{"compound": "SrTi(PO4)2", "space_group": "C2/m", "method": "DFT (r2SCAN)", "me* (DOS) [m₀]": 8.5, "CB effective density of states at room temperature [cm⁻³]": 6.3e+20, "energy separation to the next conduction band [eV]": 0.16, "effective mass of holes [m₀]": 2.7, "m*_DOS,h [m₀]": 6.9, "effective density of states at the valence band edge at room temperature [cm⁻³]": 4.5e+20}